Computed values

Crystal & Symmetry & Case & Functional & Remark & Result \\
\hline
ordered Hf0.5Zr0.5O2 & #7 & Si_Hf–V_Hf complex, an ordered alloy & HSE06 & - & metastable (2-/3-) level relative to the valence band maximum 2.13 eV; metastable (2-/3-) level's depth below the conduction band minimum 3.45 eV \\
monoclinic HfO2 & P21/c & Al on Hf's site next to Ca on Hf's site & HSE06 & - & metastable (2-/3-) level relative to the valence band maximum 1.80 eV; metastable (2-/3-) level's depth below the conduction band minimum 3.89 eV \\
α-quartz germania & #152 & Si_Ge–V_Ge complex & HSE06 & Si_Ge–v_Ge(0) has rearranged away from the named sites; the host may rearrange around Si_Ge–v_Ge(0); Si_Ge–v_Ge can rearrange into a lower defect & metastable (0/-) level relative to the valence band maximum 3.92 eV; metastable (0/-) level's depth below the conduction band minimum 1.55 eV \\
monoclinic InGaZnO4 (IGZO) & #10 & Sn_Ga–V_Ga complex, an ordered alloy & r2SCAN & the host may rearrange around Sn_Ga–v_Ga(+1) & metastable (+/0) level relative to the valence band maximum -0.14 eV \\
GaN (gallium(III) nitride) & - & Be_Ga–Li_Ga complex & r2SCAN & the host may rearrange around Be_Ga–Li_Ga(0) & metastable (0/-) level relative to the valence band maximum 0.23 eV \\
ZnTe (zinc telluride) & - & Al_Zn–V_Te complex & HSE06 & Al_Zn–v_Te can rearrange into a lower defect & metastable (3+/2+) level relative to the valence band maximum 0.43 eV; metastable (3+/2+) level's depth below the conduction band minimum 1.80 eV; metastable (2+/+) level relative to the valence band maximum 0.38 eV; metastable (2+/+) level's depth below the conduction band minimum 1.86 eV \\
wurtzite AlN & P63mc & B on Al's site next to S on N's site & PBE0 & - & metastable (+/0) level relative to the valence band maximum 5.54 eV; metastable (0/-) level relative to the valence band maximum 5.47 eV \\
alpha-quartz silicon dioxide & #154 & C_O–Ga_Si complex & HSE06 & C_O–Ga_Si(+3) can rearrange into a lower defect; C_O–Ga_Si(+3) may not be converged; C_O–Ga_Si can rearrange into a lower defect; the host may rearrange around C_O–Ga_Si(+3) & metastable (3+/2+) level relative to the valence band maximum 2.26 eV; metastable (3+/2+) level's depth below the conduction band minimum 5.52 eV \\
hexagonal La2O3 & P-3m1 & Si on La's site next to interstitial H & HSE06 & - & metastable (-/2-) level relative to the valence band maximum 4.22 eV; metastable (-/2-) level's depth below the conduction band minimum 1.09 eV \\
bixbyite In2O3 & Ia-3 & Zn on In's site next to Zn on In's site & HSE06 & - & metastable (0/-) level relative to the valence band maximum 2.01 eV; metastable (0/-) level's depth below the conduction band minimum 0.59 eV; metastable (-/2-) level relative to the valence band maximum 1.40 eV; metastable (-/2-) level's depth below the conduction band minimum 1.20 eV \\
baddeleyite (zirconium dioxide) & - & Al_Zr–Y_Zr complex & HSE06 & - & metastable (-/2-) level relative to the valence band maximum 1.24 eV; metastable (-/2-) level's depth below the conduction band minimum 3.97 eV \\
tetragonal rutile stannic oxide & - & N_O–N_O complex & r2SCAN & - & metastable (2+/+) level relative to the valence band maximum 1.26 eV; metastable (+/0) level relative to the valence band maximum 0.68 eV \\
β-Ga2O3 & C2/m & Be on Ga's site next to S on O's site & HSE06 & - & metastable (0/-) level relative to the valence band maximum 1.95 eV; metastable (0/-) level's depth below the conduction band minimum 2.23 eV \\
C-type yttria & - & Zn_Y center & r2SCAN & some electrons of Zn_Y(-3) may be the host's own & metastable (2-/3-) level relative to the valence band maximum 4.39 eV \\
h-boron nitride & - & H_i center & r2SCAN & - & metastable (+/0) level relative to the valence band maximum 2.90 eV; metastable (0/-) level relative to the valence band maximum 2.02 eV \\
cubic Sc2O3 & Ia-3 & Si on Sc's site next to a vacancy of Sc & HSE06 & - & metastable (0/-) level relative to the valence band maximum 2.04 eV; metastable (0/-) level's depth below the conduction band minimum 3.65 eV; metastable (-/2-) level relative to the valence band maximum 1.47 eV; metastable (-/2-) level's depth below the conduction band minimum 4.23 eV; metastable (3-/4-) level relative to the valence band maximum 5.54 eV; metastable (3-/4-) level's depth below the conduction band minimum 0.16 eV \\
α-Al2O3 & R-3c & Si on Al's site next to Zn on Al's site & r2SCAN & - & metastable (-/2-) level relative to the valence band maximum 5.97 eV \\
diamond (carbon) & - & P_C–Sn_C complex & HSE06 & P_C–Sn_C(-1) may not be converged & metastable (0/-) level relative to the valence band maximum 4.19 eV; metastable (0/-) level's depth below the conduction band minimum 1.12 eV \\
zinc-blende CdTe & F-43m & Cl on Te's site next to In on Cd's site & r2SCAN & - & metastable (2+/+) level relative to the valence band maximum 0.72 eV; metastable (+/0) level relative to the valence band maximum 0.65 eV \\